Simulation summary

* GdRh3B (space group No. 221): r2SCAN+rVV10 conventional cell volume 72.95 Å³, number of formula units Z 1
* Ba8PdPtP2 (space group No. 12): PBEsol conventional cell volume 1100 Å³, number of atoms in the cell 24
* FeV3O7 (space group No. 148): PBE+U volume of the conventional unit cell (hexagonal axes, Z = 6) 773.5 Å³
* Mg2MnPBr3 (space group No. 164): r2SCAN+rVV10 unit cell volume 327.7 Å³, number of formula units Z 2, volume per atom 23.41 Å³
* Sc3CuB (space group R-3c): PBE volume of the unit cell (hexagonal axes) 574.8 Å³, number of formula units Z 6
* BeGa2SbAsTe (space group No. 156): r2SCAN+rVV10 unit cell volume 147.1 Å³, number of atoms in the cell 6, volume per atom 24.51 Å³
* Ge3Si (space group No. 166): Tersoff (force field) unit-cell volume (hexagonal axes) 526.6 Å³, number of formula units Z 6
* Ag4SeF2 (space group No. 11): PBEsol unit cell volume 236.9 Å³, number of formula units Z 2
* BiCuO2 (space group R-3m): r2SCAN+rVV10 cell volume V (hexagonal axes, Z = 3) 204.2 Å³
* lead scandium tantalum oxide (Pb2ScTaO6) (space group No. 25): PBE unit cell volume 141.9 Å³, number of atoms in the cell 10, volume per atom 14.19 Å³
* In3PAsSb (space group No. 6): PBEsol unit cell volume (Z = 2) 351.0 Å³
* hafnium orthosilicate (HfSiO4) (space group No. 109): r²SCAN cell volume (24 atoms) 242.8 Å³
* Fe2PdAlC (space group No. 123): PET-OMat-S (machine-learned potential) unit cell volume 58.84 Å³, number of formula units Z 1
* Y6C2N (space group No. 12): LDA unit cell volume 376.4 Å³, number of formula units Z 2
* rock-salt ytterbium(II) sulfide: r2SCAN+D3(BJ)-ATM unit cell volume 168.9 Å³, number of formula units Z 4
* InMoO4 (space group No. 164): r²SCAN unit cell volume (Z = 2) 217.7 Å³, volume per atom 18.14 Å³
* TiSiC2 (space group No. 186): MACE-MPA-0 (machine-learned potential) volume of the conventional unit cell (8 atoms) 92.54 Å³, volume per atom 11.57 Å³
* Al2PAs (space group No. 156): revPBE volume of the conventional unit cell 90.48 Å³, number of formula units Z 1, volume per atom 22.62 Å³
* FeBi2 (space group I4/mcm): r²SCAN unit cell volume (Z = 4) 286.8 Å³
* cobalt(II) carbonate (CoCO3) (space group No. 167): r2SCAN+U unit-cell volume (hexagonal axes) 281.1 Å³, number of atoms in the cell 30
* ScMgAlO4 (space group Imma): PBEsol conventional cell volume 302.8 Å³, number of formula units Z 4
* K2AgIn3Se6 (space group No. 15): r2SCAN+D3 volume of the unit cell (96 atoms) 2868 Å³
* gamma-CuBr (space group F-43m): LDA conventional cell volume (8 atoms) 170.6 Å³
* MnFe2MgN (space group No. 123): r²SCAN unit cell volume (Z = 1) 60.35 Å³